First-principles data

r²SCAN gives Ca2AgScSe4 (P2/m, monoclinic) a volume of 23.9 Å³/atom. r²SCAN predicts that Zr6PdP2 (P-62m, hexagonal) has a volume of 19.3 Å³/atom.